DFT results

[r2SCAN meta-GGA] Y3Au2Ge in P4/mmm: volume of the unit cell (6 atoms) = 137.8 Å³
[r2SCAN meta-GGA] W3Re in Pm-3n: unit cell volume (Z = 2) = 126.0 Å³
[PET-OMAD-S (machine-learned potential)] ordered Ga0.5Al0.5N in P3m1: unit cell volume = 43.72 Å³, number of atoms in the cell = 4
[r2SCAN meta-GGA] HoCoIn5 in P4/mmm: unit cell volume (Z = 1) = 152.5 Å³
[MACE-MPA-0 (machine-learned potential)] LaPt in P6_3/mmc: unit cell volume (Z = 2) = 108.7 Å³
[r2SCAN meta-GGA] TaIr3Au2 in P-3m1: unit cell volume = 376.3 Å³, number of formula units Z = 4
[DFT (PBEsol)] MgLu2O4 in I4/mmm: conventional cell volume (14 atoms) = 159.9 Å³, volume per atom = 11.42 Å³
[r2SCAN meta-GGA] B2 CoGa in Pm-3m: volume of the unit cell = 23.30 Å³, number of formula units Z = 1
[DFT (PBEsol)] ordered InP0.5As0.5 in P-4m2: unit cell volume (4 atoms) = 106.5 Å³
[r2SCAN meta-GGA] Rh4Zn3Sn in P4/mmm: volume of the conventional unit cell (8 atoms) = 112.6 Å³
[PET-OMat-S (machine-learned potential)] CdSn3S3Te in R3m: volume of the unit cell (hexagonal axes, 24 atoms) = 797.7 Å³
[HISS] Na2HgSiS4 in I-42m: unit cell volume (16 atoms) = 384.8 Å³
[r2SCAN+D3(BJ)] TaMo2S3Se3 in Cm: unit cell volume (Z = 2) = 352.6 Å³
[r2SCAN+rVV10] SrAg3Sb2 in C2/m: cell volume = 584.9 Å³, number of formula units Z = 4
[DFT (PBE)] Ga3NSb2 in P3m1: unit-cell volume = 142.7 Å³, number of atoms in the cell = 6
[r2SCAN meta-GGA] NiCuAl2 in P4/mmm: conventional cell volume = 49.05 Å³, number of atoms in the cell = 4